Simulation summary

DyCoSi in Pnma | r2SCAN (remark: The state that began with all its spins parallel has moments of quite other sizes, and lies 31 meV per spin above this order in r2SCAN, which is far less than in the model. So its spins don't follow the model, and none of these values can be relied on) | average cobalt spin moment with its induced spin polarisation included: 0.74 Bohr magnetons